formula  symmetry  system  theory  remark  result
wurtzite CuH  -  holes in the valence band  HSE06 + SOC  -  thermopower at 300 K for a doping level of 1e+18 cm⁻³ 521 μV K⁻¹; thermopower at 300 K for a doping level of 1e+19 cm⁻³ 327 μV K⁻¹; thermopower at 300 K for a doping level of 1e+20 cm⁻³ 159 μV K⁻¹; thermopower at 300 K for a doping level of 1e+21 cm⁻³ 54 μV K⁻¹
Ga<sub>2</sub>In<sub>6</sub>PdO<sub>8</sub>  Fm-3m, #225  holes in the valence band  r2SCAN + SOC  The undoped crystal's own electrons and holes change the coefficient by 10 μV/K or more up to 10¹⁸ per cm³ at 900 K, and the second set's often at heavier doping and lower temperature too. Those values hang on the gap, and on giving electrons and holes the same relaxation time. r2SCAN usually makes a gap too narrow. HSE06 gives these bands a gap of 1.86 eV; The holes are so heavy that they may hop rather than move in bands, which the calculation assumes  thermopower at 300 K for a doping level of 1e+18 cm⁻³ 864 μV K⁻¹; thermopower at 300 K for a doping level of 1e+19 cm⁻³ 666 μV K⁻¹; thermopower at 300 K for a doping level of 1e+20 cm⁻³ 467 μV K⁻¹; thermopower at 300 K for a doping level of 1e+21 cm⁻³ 268 μV K⁻¹
Ba<sub>3</sub>Si<sub>2</sub>As<sub>4</sub>  C2/c, #15  holes in the valence band  r2SCAN + SOC  The undoped crystal's own electrons and holes change the coefficient by 10 μV/K or more up to 10¹⁹ per cm³ at 900 K, and the second set's often at heavier doping and lower temperature too. Those values hang on the gap, and on giving electrons and holes the same relaxation time. r2SCAN usually makes a gap too narrow. HSE06 gives these bands a gap of 1.32 eV  thermopower at 300 K for a doping level of 1e+18 cm⁻³ 651 μV K⁻¹; thermopower at 300 K for a doping level of 1e+19 cm⁻³ 453 μV K⁻¹; thermopower at 300 K for a doping level of 1e+20 cm⁻³ 259 μV K⁻¹; thermopower at 300 K for a doping level of 1e+21 cm⁻³ 84 μV K⁻¹
GaCuTe<sub>2</sub>  R3m, #160  conduction electrons  r2SCAN + SOC  The undoped crystal's own electrons and holes change the coefficient by 10 μV/K or more up to 10²⁰ per cm³ at 300 K, up to 10²⁰ at 600 K and up to 10²¹ at 900 K, and the second set's often at heavier doping and lower temperature too. Those values hang on the overlap, and on giving electrons and holes the same relaxation time. r2SCAN can close a real gap. HSE06 gives these bands no gap  thermopower at 300 K for a doping level of 1e+18 cm⁻³ -14 μV K⁻¹; thermopower at 300 K for a doping level of 1e+19 cm⁻³ -15 μV K⁻¹; thermopower at 300 K for a doping level of 1e+20 cm⁻³ -21 μV K⁻¹; thermopower at 300 K for a doping level of 1e+21 cm⁻³ -33 μV K⁻¹
MgCaS<sub>2</sub>  R-3m, #166  conduction electrons  HSE06 + SOC  -  thermopower at 300 K for a doping level of 1e+18 cm⁻³ -501 μV K⁻¹; thermopower at 300 K for a doping level of 1e+19 cm⁻³ -305 μV K⁻¹; thermopower at 300 K for a doping level of 1e+20 cm⁻³ -128 μV K⁻¹; thermopower at 300 K for a doping level of 1e+21 cm⁻³ -33 μV K⁻¹
AlCuLa<sub>2</sub>S<sub>5</sub>  Cmc2<sub>1</sub>, #36  conduction electrons  HSE06 + SOC  -  thermopower at 300 K for a doping level of 1e+18 cm⁻³ -456 μV K⁻¹; thermopower at 300 K for a doping level of 1e+19 cm⁻³ -262 μV K⁻¹; thermopower at 300 K for a doping level of 1e+20 cm⁻³ -97 μV K⁻¹; thermopower at 300 K for a doping level of 1e+21 cm⁻³ -21 μV K⁻¹
Ni<sub>4</sub>ZrHf<sub>2</sub>Sb<sub>4</sub>  I-42m, #121  conduction electrons  HSE06 + SOC  -  thermopower at 300 K for a doping level of 1e+18 cm⁻³ -541 μV K⁻¹; thermopower at 300 K for a doping level of 1e+19 cm⁻³ -345 μV K⁻¹; thermopower at 300 K for a doping level of 1e+20 cm⁻³ -165 μV K⁻¹; thermopower at 300 K for a doping level of 1e+21 cm⁻³ -48 μV K⁻¹
CuK<sub>2</sub>Cl<sub>3</sub>  Pnma, #62  conduction electrons  r2SCAN + SOC  -  thermopower at 300 K for a doping level of 1e+18 cm⁻³ -389 μV K⁻¹; thermopower at 300 K for a doping level of 1e+19 cm⁻³ -199 μV K⁻¹; thermopower at 300 K for a doping level of 1e+20 cm⁻³ -68 μV K⁻¹